First-principles data

Zr6NiGe2 (P-62m, No. 189) was studied in PBEsol+DMFT, where its electronic heat capacity coefficient γ equals 22.671 mJ/(mol K²).
NiAs-type niobium monosulfide (NbS) (P63/mmc, No. 194) was studied in PBEsol+DMFT, where its electronic heat capacity coefficient γ equals 3.544 mJ/(mol K²).
ZrTiVN3 (P3m1, No. 156) (biaxial ε_∥ = -4.5%, (11-20) plane) was studied in PBEsol+DMFT, where its electronic heat capacity coefficient γ equals 14.550 mJ/(mol K²).
Ta3Cr2 (I4/mmm, No. 139) was studied in PBEsol+DMFT, where its electronic heat capacity coefficient γ equals 16.635 mJ/(mol K²).
Within PBEsol+DMFT, a (1 1 0) slab of CoPtCuAl5 (P4mm, No. 99) (4.0 Å slab) is found to have an electronic heat capacity coefficient γ of 21.792 mJ/(mol K²).
Within PBEsol+DMFT, Rh3S8 (R-3, No. 148) is found to have an electronic heat capacity coefficient γ of 14.43 mJ/(mol K²).
Within PBEsol+DMFT, NbSi5C6 (P3m1) is found to have an electronic heat capacity coefficient γ of 8.09 mJ/(mol K²).
Within PBEsol+DMFT, ordered Hf2Zr0.5Ti0.5N2 (P2/m, No. 10) is found to have an electronic heat capacity coefficient γ of 3.795 mJ/(mol K²).